Q: What does DFT (r2SCAN) give for monoclinic In$_2$AlGaP$_2$Sb$_2$ (Cm, #8)?
A: The mean separation ⟨d⟩ between aluminum and its 4 closest neighbors is 2.551 Å and the mean separation ⟨d⟩ between gallium and its 4 closest neighbors is 2.568 Å.